Computed values

Task: estimate the r2SCAN+rVV10 result for orthorhombic Ba2LuInSe5 in No. 36.
Answer: gap slope with pressure -18.0 meV/GPa, computed gap slope with log volume 0.73 eV, computed least direct gap slope with log volume 0.73 eV and hydrostatic bulk modulus 40.4 GPa

Q: What does r2SCAN meta-GGA give for trigonal CaIr2O6 in No. 162?
A: The vibrational free energy (50 K) is 69 meV/atom, the vibrational free energy (100 K) is 67 meV/atom, the vibrational free energy (200 K) is 58 meV/atom, the vibrational free energy (298 K) is 42 meV/atom, the vibrational free energy (600 K) is -42 meV/atom and the vibrational free energy (1000 K) is -209 meV/atom.

Q: What does r2SCAN meta-GGA give for orthorhombic Au2CoGeS4 in No. 31 (remark: not the ground state)?
A: The volume is 21 Å³ per atom.

Task: estimate the r2SCAN meta-GGA result for triclinic AgBiVO5 in No. 2.
Answer: energy above hull 56 meV/atom, cohesive energy 4.57 eV/atom, density 6.40 g/cm³ and formation energy with spin-orbit coupling -1.514 eV/atom

Q: What does r2SCAN+U give for monoclinic YMnInO5 in No. 14?
A: The density is 5.98 g/cm³ and the energy above competing phases is 123 meV/atom.

Task: estimate the r2SCAN meta-GGA result for hexagonal YHf3N4 in No. 194.
Answer: vibrational free energy (50 K) 59 meV/atom, vibrational free energy (100 K) 57 meV/atom, vibrational free energy (200 K) 46 meV/atom, vibrational free energy (298 K) 28 meV/atom, vibrational free energy (600 K) -67 meV/atom and vibrational free energy (1000 K) -248 meV/atom

Q: What does r2SCAN+rVV10 give for Y8Ge3Te5 in R-3m?
A: The volume is 28 Å³ per atom.

Task: estimate the r2SCAN meta-GGA result for Hf2PdSb3 in P-4m2.
Answer: shear modulus 38.9 GPa, Young's modulus 104 GPa, Poisson ratio 0.34, density 10.4 g/cm³, hydrostatic bulk modulus 110 GPa and universal anisotropy index 1.6

Q: What does r2SCAN+rVV10 give for tetragonal tin monoxide?
A: The thermal expansion at 300 K (c) is 28.0 ppm/K.

Task: estimate the r2SCAN meta-GGA result for rhombohedral Mg2Ni3Sb in No. 166.
Answer: resistivity times mean free path along worst axis 19.8 ×10⁻¹⁶ Ω m²

Q: What does r2SCAN meta-GGA give for orthorhombic SrMg7Zn5 in No. 44?
A: The elastic constant (C11) is 86.7 GPa, the elastic constant (C12) is 31.1 GPa, the elastic constant (C13) is 27.7 GPa, the elastic constant (C22) is 102 GPa, the elastic constant (C23) is 14.8 GPa and the elastic constant (C33) is 106 GPa.

Q: What does r2SCAN meta-GGA give for the (20-1) surface of RbLiZn3O4 in Cm (remark: may be polar)?
A: The surface energy is 0.6 J/m².

Q: What does HSE06 with spin–orbit coupling give for holes in monoclinic Ca2Pd(PO4)2 in No. 12 (remark: The holes are so heavy that they may hop rather than move in bands, which the calculation assumes)?
A: The highest power factor over relaxation time (300 K) is 14 ×10¹⁰ W/(m K² s), the highest power factor over relaxation time (600 K) is 16 ×10¹⁰ W/(m K² s) and the highest power factor over relaxation time (900 K) is 16 ×10¹⁰ W/(m K² s).

Task: estimate the r2SCAN meta-GGA result for cubic CaAuSn in No. 216.
Answer: nearest neighbours (Au–Sn) 2.94 Å and nearest neighbours (Ca–Au) 2.94 Å

Q: What does r2SCAN meta-GGA give for monoclinic Sr4AgAu2 in No. 8?
A: The nearest neighbours (Ag–Au) is 2.96 Å, the nearest neighbours (Au–Au) is 3.06 Å, the nearest neighbours (Sr–Au) is 3.19 Å and the nearest neighbours (Sr–Ag) is 3.26 Å.

Q: What does HSE06 hybrid DFT give for TaN in I41md?
A: The computed band gap is 1.0 eV.
Experimentally, TaN (ε, hexagonal, P-62m) has a band gap of 0 eV (a metal, no gap).

Task: estimate the r2SCAN meta-GGA result for monoclinic KInGe2O6 in No. 15.
Answer: mean Bader basin volume (K) 16.9 Å³, mean Bader basin volume (In) 11.6 Å³, mean Bader basin volume (Ge) 7.8 Å³ and mean Bader basin volume (O) 15.0 Å³

Q: What does r2SCAN+rVV10 give for I4/mmm ZrAl3(001) on P213 RuSi(110) (remark: this method failed a lab check: work of separation)?
A: The work of separation is 3.21 J/m².

Q: What does r2SCAN meta-GGA give for monoclinic Am4Ti4O9S4 in No. 8?
A: The net magnetic moment is 0.0 μB per atom.

Task: estimate the r2SCAN+U shifted to the HSE06 gap result for trigonal YCrTaO6 in No. 163.
Answer: refractive index at long wavelengths 2.15, electronic permittivity 4.63, refractive index at 589 nm 2.28, birefringence at long wavelengths 0.112, birefringence at 589 nm 0.111 and onset of direct absorption at 1 per μm 2.44 eV

Q: What does r2SCAN+rVV10 give for rhombohedral Ag4Sn2Te5 in No. 166?
A: The states at the Fermi level is 0.47 per eV per atom.

Q: What does DFT (PBEsol) give for the monoclinic Sn5Te7(20-3) surface in No. 12?
A: The work function is 4.8 eV.

Task: estimate the r2SCAN meta-GGA result for trigonal AgInP2Se6 in No. 163.
Answer: Frohlich mass (hole) 1.7 m_e and Frohlich mass (electron) 0.22 m_e

Task: estimate the r2SCAN+rVV10 result for K2Ba2US6 in C2/m.
Answer: formation energy -1.8 eV per atom